{"compound": "alpha-Al2O3", "space_group": "R-3c", "method": "r2SCAN meta-GGA", "net magnetic moment [μB per formula unit]": 0.00}
{"compound": "SrAg2PbSe4", "space_group": "I222, orthorhombic", "method": "r2SCAN+rVV10", "net magnetic moment [μB per formula unit]": 0.00}